r2SCAN+rVV10 gives a-Al0.53Hf0.36Si0.11O1.735 (remark: a learned potential made the glass; this method failed its lab check; its conductivities tend to be low) a Allen-Feldman thermal conductivity at 300 K of 0.876 W/(m K) and a thermal diffusivity at 300 K of 0.366 mm²/s. r2SCAN+rVV10 predicts that a-Hf0.82Zr0.18O2 (remark: a learned potential made the glass; this method failed its lab check; its conductivities tend to be low) has a Allen-Feldman thermal conductivity at 300 K of 0.890 W/(m K) and a thermal diffusivity at 300 K of 0.347 mm²/s. r2SCAN+rVV10 predicts that a-Ge0.51Ti0.49O2 (remark: a learned potential made the glass; this method failed its lab check; its conductivities tend to be low) has a Allen-Feldman thermal conductivity at 300 K of 0.802 W/(m K) and a thermal diffusivity at 300 K of 0.364 mm²/s. r2SCAN+rVV10 gives a-Si–C–H (6 at.% Si, 78 at.% C and 16 at.% H, 2.163 g/cc) (remark: a learned potential made the glass; this method failed its lab check; its conductivities tend to be low) a Allen-Feldman thermal conductivity at 300 K of 1.31 W/(m K) and a thermal diffusivity at 300 K of 0.740 mm²/s.